We ran r2SCAN on AgInLaPd [#160] and found that its nearest-neighbour Pd–In distance is 2.76 angstrom, its nearest-neighbour La–Pd distance is 2.86 angstrom and its nearest-neighbour Ag–In distance is 2.98 angstrom. When Ba4O12Pd3Th [#166] is calculated with r2SCAN, the nearest-neighbour Pd–O distance is 1.96 angstrom, the nearest-neighbour Th–O distance is 2.23 angstrom and the nearest-neighbour Ba–O distance is 2.81 angstrom. When AlCaFe2 [#51] is calculated with r2SCAN, the shortest Fe–Fe bond length is 2.45 angstrom, the nearest-neighbour Fe–Al distance is 2.53 angstrom and the nearest-neighbour Ca–Fe distance is 2.94 angstrom. We ran r2SCAN on Tb4Ni13C4 [Cmmm] and found that its shortest C–C bond length is 1.36 angstrom, its nearest-neighbour Ni–C distance is 1.86 angstrom, its shortest Ni–Ni bond length is 2.39 angstrom and its nearest-neighbour Tb–Ni distance is 2.62 angstrom. When AgNpBr4 [P2/m] is calculated with r²SCAN+rVV10, the nearest-neighbour Ag–Br distance is 2.86 angstrom and the nearest-neighbour Np–Br distance is 2.87 angstrom. When Ni4Pd3V [#139] is calculated with r2SCAN, the nearest-neighbour Ni–Pd distance is 2.52 angstrom and the nearest-neighbour V–Ni distance is 2.52 angstrom. When F4H7N [#161] is calculated with r²SCAN+rVV10, the nearest-neighbour H–F distance is 0.98 angstrom and the nearest-neighbour N–H distance is 1.02 angstrom. We ran r2SCAN on LuGaF6 [Fm-3m] and found that its nearest-neighbour Ga–F distance is 1.89 angstrom and its nearest-neighbour Lu–F distance is 2.13 angstrom. When Cl8PbSn2Sr [#2] is calculated with r²SCAN+rVV10, the nearest-neighbour Sn–Cl distance is 2.61 angstrom, the nearest-neighbour Pb–Cl distance is 2.88 angstrom and the nearest-neighbour Sr–Cl distance is 2.88 angstrom. When Ni7InAs2 [I4/mmm] is calculated with r2SCAN, the nearest-neighbour Ni–As distance is 2.30 angstrom, the nearest-neighbour Ni–In distance is 2.63 angstrom and the shortest Ni–Ni bond length is 2.63 angstrom. When Mg2ScSe3 [C2/m] is calculated with r2SCAN, the nearest-neighbour Mg–Se distance is 2.72 angstrom and the nearest-neighbour Sc–Se distance is 2.74 angstrom. When BaCaPd2Al4 [Amm2] is calculated with r2SCAN, the nearest-neighbour Pd–Al distance is 2.53 angstrom, the nearest-neighbour Ca–Pd distance is 3.04 angstrom and the nearest-neighbour Ba–Pd distance is 3.06 angstrom. We ran r2SCAN on Hf3MnFe8 [R3m] and found that its shortest Fe–Fe bond length is 2.44 angstrom, its nearest-neighbour Hf–Fe distance is 2.81 angstrom and its nearest-neighbour Mn–Fe distance is 2.86 angstrom. When Ruddlesden–Popper NaNdO4Ti [#129] is calculated with r2SCAN, the nearest-neighbour Ti–O distance is 1.75 angstrom, the nearest-neighbour Na–O distance is 2.28 angstrom and the nearest-neighbour Nd–O distance is 2.33 angstrom. We ran r2SCAN on AsCoP [#31] and found that its nearest-neighbour Co–P distance is 2.22 angstrom and its nearest-neighbour Co–As distance is 2.34 angstrom. When GaHfRh2 [#123] is calculated with r2SCAN, the nearest-neighbour Rh–Ga distance is 2.73 angstrom and the nearest-neighbour Rh–Hf distance is 2.73 angstrom. When Nb2C [P-3m1] is calculated with r2SCAN, the nearest-neighbour Nb–C distance is 2.20 angstrom. We ran r²SCAN+rVV10 on K2SnS4 [C2/m] and found that its shortest S–S bond length is 2.09 angstrom, its nearest-neighbour Sn–S distance is 2.32 angstrom and its nearest-neighbour K–S distance is 3.15 angstrom. We ran r2SCAN on Ga4Mg2Sn [#2] and found that its shortest Ga–Ga bond length is 2.57 angstrom, its nearest-neighbour Mg–Ga distance is 2.81 angstrom and its nearest-neighbour Ga–Sn distance is 2.85 angstrom. We ran r2SCAN on α-cerium trialuminide and found that its shortest Al–Al bond length is 2.75 angstrom and its nearest-neighbour Ce–Al distance is 3.17 angstrom. We ran r2SCAN on Mg24Tb5 [#217] and found that its shortest Mg–Mg bond length is 2.86 angstrom and its nearest-neighbour Tb–Mg distance is 3.23 angstrom. When C3H16F7N [#173] is calculated with r²SCAN+rVV10, the nearest-neighbour H–F distance is 0.96 angstrom, the nearest-neighbour H–N distance is 1.02 angstrom and the nearest-neighbour C–H distance is 1.08 angstrom. We ran r2SCAN on Ba3Sr4Ag2 [C2/m] and found that its shortest Ag–Ag bond length is 2.87 angstrom, its nearest-neighbour Sr–Ag distance is 3.27 angstrom, its nearest-neighbour Ba–Ag distance is 3.77 angstrom and its nearest-neighbour Ba–Sr distance is 4.26 angstrom. When HHgI [#5] is calculated with r²SCAN+rVV10, the shortest H–H bond length is 0.74 angstrom, the shortest Hg–Hg bond length is 2.62 angstrom and the nearest-neighbour Hg–I distance is 2.86 angstrom.